DFT results

According to r2SCAN+rVV10, HfCuKTe3 (Cmcm) has a net moment of 0.00 μB per formula unit. According to r2SCAN+rVV10, FeSi4P4 (P1) has a magnetic moment per formula unit of 0.00 μB. At the rev-vdW-DF2 level, TiCo4Ni (F-43m) (remark: another spin order may be lower) shows a total spin moment of 5.14 μB/formula unit. According to r²SCAN, Ba2BiInO6 (Fm-3m) has a magnetic moment of 0.00 μB/formula unit. According to LDA, gadolinium oxide (P6/mmm) (remark: another spin order may be lower) has a magnetic moment per formula unit of 14.0 μB. According to r²SCAN, thallium(I) orthovanadate (I-42m) has a magnetic moment of 0.00 μB/formula unit. At the HISS level, MnCu2SiSe2Te2 (Fmm2) (remark: another spin order may be lower) shows a total magnetic moment of 5.00 μB per formula unit. According to r²SCAN, Mn2OSe (R-3m) (remark: another spin order may be lower) has a total spin moment of 9.32 μB/formula unit.